Calculated properties

triclinic Ba2AlS4 in #2 was studied in r2SCAN+rVV10, where its bulk modulus K equals 42 GPa.

Within r2SCAN+rVV10, triclinic C34H24F6MnN4O8 in #2 is found to have a site-resolved magnetic moment (Mn) of 4.16 μB.

the tetragonal HfO2 (101)/Pd (111) interface was studied in r2SCAN+rVV10 (remark: it rests on a soft mode; an idealized interface; this method failed its lab check), where its inverse interface capacitance 1/C_i (ions relaxed) equals 1.2 m²/F and its relaxed-ion interfacial contribution to the equivalent oxide thickness equals 0.4 angstrom.

Within r²SCAN, tetragonal Sc2CoPtC in #123 is found to have a shear elastic modulus of 74.0 GPa, a Young's modulus of elasticity of 190 GPa, a Poisson coefficient of 0.29, a volumetric mass density of 7.97 g cm⁻³, a bulk modulus −V(∂P/∂V) of 147 GPa and an A^U of 0.51.

MgHf2Zr in P4/mmm was studied in r²SCAN, where its plasma frequency ω_p equals 4.00 eV, its rms band velocity at the Fermi level equals 3.75 ×10⁵ m/s, its λ × ρ_0 equals 12.3 ×10⁻¹⁶ Ω m², its lowest plasma frequency ω_p equals 2.98 eV, its ħω_p (max) equals 4.43 eV and its product of resistivity and electron mean free path along the most favourable axis equals 10.1 ×10⁻¹⁶ Ω m².

tetragonal ordered Mg0.5Zn0.5Pt in #123 was studied in r²SCAN, where its real dielectric function ε_1(633 nm) equals -7.3 and its imaginary part of the relative permittivity at 633 nm equals 17.

The (211) surface of Ca2Au6Si in Fm-3m was studied in r²SCAN, where its E_surf equals 0.8 J m-2.

Within r²SCAN, monoclinic AgAu2Zn6 in #12 is found to have a cell volume per atom of 15 Å³ per atom.

Within r²SCAN, Y4N2O3 in C2/m is found to have a lowest ω_opt(Γ) (< 0 if imaginary) of 97.78 1/cm, an average high-frequency dielectric constant of 4.877 and a static refractive index n(0) averaged over directions of 2.208.

A N_Se center in wurtzite-stannite copper cadmium germanium selenide (site 2a at 0 0.7 0.36, in the growth that favours it most) was studied in r2SCAN with HSE06 band edges, where its defect formation energy at the valence band maximum (q = 0) equals 3.10 eV and its defect formation energy at the valence band maximum (q = -1) equals 3.15 eV.

Within r²SCAN, ilmenite-type ZnGeO3 in R-3 is found to have an E above hull of 16 meV per atom, an E_coh per atom of 4.53 eV/atom and a volumetric mass density of 6.26 g cm⁻³.

Within GGA-PBEsol, hexagonal Ca3Mg3In2 in #189 is found to have a C44 of 24.83 GPa, a ν_H of 0.312, an aggregate compressional wave velocity V_P of 4.067 km s⁻¹, a v_t (polycrystal) of 2.124 km s⁻¹ and a Debye temperature from elastic constants of 231.7 K.

orthorhombic MnB2 (manganese diboride) in #71 was studied in r²SCAN, where its real dielectric function ε_1(633 nm) equals 15 and its imaginary part of the relative permittivity at 633 nm equals 17.

the interface between Y and CdTe (110) was studied in r²SCAN, where its interfacial energy γ equals -2.07 J m-2.

Within r2SCAN+rVV10, Al2SeS2 in I41md is found to have an average self-force constant of Al of 199 N/m, an average self-force constant of Se of 123 N/m and an average self-force constant of S of 173 N/m.

Ba 3d core-level photoemission in orthorhombic Ba2CuO3 in #71 (reference: barium, in space group 229) was studied in r²SCAN, where its E_B referred to the valence-band maximum (VBM) equals 778.68 eV, its core-level binding energy shift equals -1.82 eV, its initial-state term of the binding energy shift ΔE_B equals -3.27 eV and its screening contribution to the core-level shift equals 1.44 eV.

P63/mmc V2AlC(0001) on P-3m1 PtSe2(0001) was studied in r2SCAN+rVV10, where its separation work equals 2.53 J m-2, its smallest cross-interface atomic separation equals 2.36 angstrom and its Φ(film) − Φ(substrate) equals 0.0490 eV.

trigonal K3LiCr2Cl9 in #164 was studied in r2SCAN + SOC, where its magnetocrystalline anisotropy coefficient equals 0.13 MJ/m³, its MCA energy equals 0.15 meV per magnetic atom, its μ₀H_K equals 1.5 T, its magnetic hardness parameter √(K/(μ₀M_s²)) equals 1.78, its upper bound on (BH)_max equals 10 kJ/m³ and its spin magnetisation equals 0.23 T.

C14H15ClN2O2S in P-1 was studied in r2SCAN+rVV10, where its formation energy per atom equals -0.2 eV/atom.

triclinic CaWON2 in #1 was studied in HSE06 + SOC, where its intrinsic S at 900 K equals -153 uV/K.

Within r2SCAN+U, BaVOF4 in Fdd2 is found to have an average self-force constant of Ba of 84 N/m, an average self-force constant of V of 580 N/m, an average self-force constant of O of 285 N/m and an average self-force constant of F of 114 N/m.

A dilute Sc_Ti center in TiN (titanium nitride) was studied in r²SCAN, where its ΔH_sol at saturation equals 0.14 eV and its ΔV on adding the solute equals 3.2 Å³ per solute atom.

Within r2SCAN+U, orthorhombic CoGa2IrO8 in #65 is found to have an Ir 5d orbital occupancy per atom of 6.2, an E_F-referenced center of mass of the occupied Ir 5d partial DOS of -4.77 eV, an O 2p orbital occupancy per atom of 4.8 and an E_F-referenced center of mass of the occupied O 2p partial DOS of -3.69 eV.

orthorhombic Y4CuAu3 in #25 was studied in r²SCAN, where its resistivity × MFP, worst axis equals 21.8 ×10⁻¹⁶ Ω m².